InGa₃TeSeS₂ in Cm by PET-OMat-S+D3(BJ) (machine-learned potential) => B<sub>0</sub> 28 GPa
C<sub>22</sub>H<sub>32</sub>N<sub>2</sub>O<sub>5</sub> in P1 by r2SCAN+rVV10 => B<sub>0</sub> 10 GPa
Sr-Cu-Al compound Sr<sub>2</sub>Cu<sub>5</sub>Al<sub>5</sub> in Amm2 by r²SCAN => B<sub>0</sub> 75 GPa
Ru-In compound RuIn<sub>2</sub> in Fm-3m by r²SCAN => B<sub>0</sub> 110 GPa
scandium vanadium iron carbide (ScVFe<sub>2</sub>C) in P4/mmm by PBEsol => B<sub>0</sub> 218 GPa
Ga<sub>3</sub>PAsSb in C222<sub>1</sub> by PET-OMAD-S (machine-learned potential) => B<sub>0</sub> 62 GPa
palladium tin germanide (Pd<sub>6</sub>Sn<sub>2</sub>Ge) in P-62m by r²SCAN => B<sub>0</sub> 151 GPa
Ru-Ni-Cu-Ga compound RuNiCuGa in F-43m by HSE06 => B<sub>0</sub> 200 GPa
Ba-Mg-In-Al compound Ba<sub>2</sub>Mg<sub>3</sub>In<sub>4</sub>Al in P-4m2 by r²SCAN => B<sub>0</sub> 38 GPa
Heusler Ru<sub>2</sub>FeSi by r²SCAN => B<sub>0</sub> 270 GPa
potassium manganese aluminum oxide (K<sub>3</sub>Mn<sub>5</sub>Al<sub>2</sub>O<sub>14</sub>) in Cm by r2SCAN+rVV10 => B<sub>0</sub> 85 GPa
Sc3Co2In4 in P-6 by r²SCAN => B<sub>0</sub> 83 GPa